At the r2SCAN level, ErCoGe in Pnma shows a mean Bader charge (Er) of 1.52 e, a mean Bader charge (Co) of -0.51 e and a mean Bader charge (Ge) of -1.01 e.

At the r2SCAN level, Y5Si3 in I4/mcm shows a mean Bader charge (Y) of 1.36 e and a mean Bader charge (Si) of -2.24 e.

According to r2SCAN, Sc2Co5ZnB2 in #127 has a mean Bader charge (Sc) of 1.54 e, a mean Bader charge (Co) of -0.37 e, a mean Bader charge (Zn) of -0.08 e and a mean Bader charge (B) of -0.57 e.

According to r2SCAN, BaZn9Al2 in #141 has a mean Bader charge (Ba) of 1.16 e, a mean Bader charge (Zn) of -0.29 e and a mean Bader charge (Al) of 0.74 e.

According to r2SCAN, Cu2MgSiSe3S in #8 has a mean Bader charge (Cu) of 0.44 e, a mean Bader charge (Mg) of 1.66 e, a mean Bader charge (Si) of 2.26 e, a mean Bader charge (Se) of -1.16 e and a mean Bader charge (S) of -1.32 e.

According to r²SCAN+U, RbKNpBr6 in P-31c has a mean Bader charge (Rb) of 0.88 e, a mean Bader charge (K) of 0.86 e, a mean Bader charge (Np) of 2.19 e and a mean Bader charge (Br) of -0.66 e.

According to r2SCAN, Pd7GaGe2 in I4/mmm has a mean Bader charge (Pd) of -0.24 e, a mean Bader charge (Ga) of 0.66 e and a mean Bader charge (Ge) of 0.51 e.

According to r2SCAN, betaII-Li2ZnSiO4 has a mean Bader charge (Li) of 0.90 e, a mean Bader charge (Zn) of 1.32 e, a mean Bader charge (Si) of 3.30 e and a mean Bader charge (O) of -1.60 e.

According to r²SCAN+U, Ni(NO3)2 in #205 has a mean Bader charge (Ni) of 1.44 e, a mean Bader charge (N) of 0.93 e and a mean Bader charge (O) of -0.55 e.

At the r2SCAN level, Pd7Pt3 in C2/m shows a mean Bader charge (Pd) of 0.08 e and a mean Bader charge (Pt) of -0.19 e.

At the r2SCAN level, Pt8Si2B in #12 shows a mean Bader charge (Pt) of -0.51 e, a mean Bader charge (Si) of 1.86 e and a mean Bader charge (B) of 0.40 e.

According to r2SCAN, ScHf2Zr3N6 in #12 has a mean Bader charge (Sc) of 1.78 e, a mean Bader charge (Hf) of 2.15 e, a mean Bader charge (Zr) of 1.93 e and a mean Bader charge (N) of -1.98 e.

According to r2SCAN, La2Cu4Ga3Sn in #115 has a mean Bader charge (La) of 1.53 e, a mean Bader charge (Cu) of -0.51 e, a mean Bader charge (Ga) of -0.27 e and a mean Bader charge (Sn) of -0.20 e.

At the r2SCAN level, Fe3Rh12Cu in #123 shows a mean Bader charge (Fe) of 0.79 e, a mean Bader charge (Rh) of -0.22 e and a mean Bader charge (Cu) of 0.26 e.

At the r2SCAN level, Mg4IrPdGe2 in #187 shows a mean Bader charge (Mg) of 1.55 e, a mean Bader charge (Ir) of -3.05 e, a mean Bader charge (Pd) of -2.15 e and a mean Bader charge (Ge) of -0.50 e.

According to r²SCAN+rVV10, Ba2Ir in #12 has a mean Bader charge (Ba) of 0.84 e and a mean Bader charge (Ir) of -1.66 e.